Simulation summary

Compound, Space group, Functional, Magnetic moment on the uranium atom [μ_B]
CsRb2UCl6, P21/c, r²SCAN+U, 2.72